Compound & Space group & Case & Method & Volume per atom [Å^3/atom] \\
\hline
CaSn$_2$Te$_3$ & P$\bar{3}$m1 & (0001) biaxial strain, ε = +1% & LDA & 31.1 \\